With PBEsol, we obtain for WP in P-6m2 a volume of the conventional unit cell (2 atoms) of 28.51 Å³ and a volume per atom of 14.25 Å³.

With r2SCAN, we obtain for zircon-type bismuth vanadate a cell volume (24 atoms) of 343.7 Å³.

With rev-vdW-DF2, we obtain for ZrWS3Se in P3m1 a unit cell volume of 123.5 Å³ and a number of atoms in the cell of 6.

With PBEsol, we obtain for AlInGa4P2As4 in C222 a volume of the unit cell (24 atoms) of 542.9 Å³ and a volume per atom of 22.62 Å³.

Calculations on Sr2ZrSnO6 in P4mm with rigid-ion Morse (force field) yield a volume of the unit cell (Z = 1) of 139.5 Å³.

Calculations on HfZrTaNbGe2 in C2/c with r2SCAN yield a cell volume of 442.4 Å³ and a number of formula units Z of 4.

With PET-OMAD-S (machine-learned potential), we obtain for rock-salt SrTe in Fm-3m a unit-cell volume (Z = 4) of 288.5 Å³.

With PBE, we obtain for cubic perovskite cesium lead fluoride a unit cell volume (Z = 1) of 117.7 Å³ and a volume per atom of 23.53 Å³.

With PBEsol, we obtain for FeCo5Ga6 in Immm a volume of the unit cell (Z = 2) of 274.8 Å³.

Calculations on MgInAlO4 in R3m with PET-OMat-S (machine-learned potential) yield a volume of the conventional unit cell (hexagonal axes, 21 atoms) of 242.1 Å³ and a volume per atom of 11.53 Å³.

With PBEsol, we obtain for rutile vanadium dioxide a cell volume (6 atoms) of 58.05 Å³ and a volume per atom of 9.676 Å³.

Calculations on Ti3Ru in Immm with PBEsol yield a cell volume of 121.8 Å³ and a number of atoms in the cell of 8.

With r2SCAN, we obtain for PtSbSe in R3 a unit cell volume (hexagonal axes) of 782.3 Å³ and a number of formula units Z of 12.

With B3LYP, we obtain for MgZn15O16 in Cm a unit cell volume of 783.4 Å³ and a number of formula units Z of 2.

With r2SCAN, we obtain for VCr3 in Cmcm a volume of the unit cell of 205.9 Å³, a number of atoms in the cell of 16 and a volume per atom of 12.87 Å³.

Calculations on La4HF3Cl8 in Imm2 with rVV10 yield a unit cell volume (32 atoms) of 759.5 Å³.